First-principles data

TaLaMg2O6 [R-3, no. 148]
functional: r2SCAN meta-GGA
formation energy from the elements: -3.1 eV/atom

CaF2 [Fm-3m], vacancy of F next to interstitial H
functional: HSE06 hybrid DFT
complex binding energy (Vac(F)^+ + H(i)^+ → (Vac(F)–H(i))^2+, energy released on pairing): -0.24 eV

VLaO4 [P2_1/c, no. 14], Zr-for-La substitution
functional: HSE06 hybrid DFT
ε(+/0) − Ev: 3.59 eV
Ec − ε(+/0): 1.56 eV

SrBiO2Br [Cmcm]
functional: r2SCAN meta-GGA
maximum phonon wavenumber: 583 1/cm
highest Γ-point LO phonon wavenumber: 583 1/cm
mean vibrational frequency: 221 1/cm
Debye characteristic temperature from the first moment of the phonon spectrum: 424 K
widest phononic band gap: 27 1/cm
ZPE: 41.1 meV/atom

Mg3ZnSr3Si2 [P-62m, no. 189], lattice fixed to that of Sr3ZnAl3Si2
functional: DFT (PBEsol)
average DOS within approximately ±0.2 eV of the Fermi level: 0.716 states/eV per atom

SnIn3MgP5 [Cm, no. 8]
functional: r2SCAN+rVV10
volumetric mass density: 4.23 g/cc
E_hull (compound itself excluded from the hull): 18 meV/atom
cohesive energy per atom: 3.45 eV/atom

ZnPtC6N6 [Fm-3m, no. 225]
functional: r2SCAN meta-GGA
Bader volume averaged over Zn sites: 8.8 Å³
Bader volume averaged over Pt sites: 14.4 Å³
Bader volume averaged over C sites: 11.0 Å³
Bader volume averaged over N sites: 20.2 Å³

Er2SmRb3S6 [C2/m, no. 12]
functional: r2SCAN+rVV10
V/N: 27 Å3/atom

vaesite (NiS2)
functional: r2SCAN0
m_spin(Ni): 1.61 μB
experimental value: ordered moment = 1.2 μB (pyrite, for Ni, antiferromagnetic moment)

La3Ni6Sb5 [Pmmn]
functional: r2SCAN meta-GGA
La 5d PDOS per atom integrated over occupied states: 2.3
EF-referenced center of mass of the occupied La 5d partial DOS: -2.62 eV
La 4f PDOS per atom integrated over occupied states: 0.2
EF-referenced center of mass of the occupied La 4f partial DOS: -1.75 eV
Ni 3d PDOS per atom integrated over occupied states: 9.0
EF-referenced center of mass of the occupied Ni 3d partial DOS: -1.64 eV

CrVO4-type VInO4, Si-for-vanadium substitution
functional: r2SCAN with HSE06 band edges
remark: further charges may be stable
number of unpaired electrons in the 0 charge state: 1
number of unpaired electrons in the -1 charge state: 0.00

InTiHf3 [Cmcm, no. 63]
functional: r2SCAN meta-GGA
Hf 5d PDOS per atom integrated over occupied states: 3.1
EF-referenced center of mass of the occupied Hf 5d partial DOS: -1.53 eV
Ti 3d PDOS per atom integrated over occupied states: 2.8
EF-referenced center of mass of the occupied Ti 3d partial DOS: -1.18 eV
In 5s PDOS per atom integrated over occupied states: 1.1
EF-referenced center of mass of the occupied In 5s partial DOS: -6.18 eV

Co5Fe [Cmmm, no. 65]
functional: r2SCAN meta-GGA
shortest Co–Co distance: 2.44 Å
minimum Fe–Co interatomic distance: 2.48 Å

Ir2FeMg [Fm-3m, no. 225]
functional: DFT (PBEsol)
C12: 171.3 GPa
C44: 134.1 GPa
maximum atom-resolved spin moment: 3.094 μB
MAE (positive for easy axis): 0.000 meV/atom
MAE density (easy axis if positive): 0.000 MJ/m³
orbital contribution to the magnetic moment of the most magnetic element: 0.121 μB

zinc-blende GaAs, O-for-As substitution complexed with a Si-for-Ga substitution
functional: HSE06 hybrid DFT
remark: O_As–Si_Ga(-2) has rearranged away from the named sites; the host may rearrange around O_As(-1)
complex binding energy (O(As)^- + Si(Ga)^+ + 2 e⁻ → (O(As)–Si(Ga))^2-, energy released on pairing): 1.17 eV

α-Al2O3, Si-for-Al substitution complexed with a Ti-for-Al substitution
functional: HSE06 hybrid DFT
ε(2+/+) − Ev: 3.59 eV
Ec − ε(2+/+): 4.52 eV
ε(+/0) − Ev: 5.81 eV
Ec − ε(+/0): 2.30 eV
ε(0/−) − Ev: 7.15 eV
Ec − ε(0/−): 0.96 eV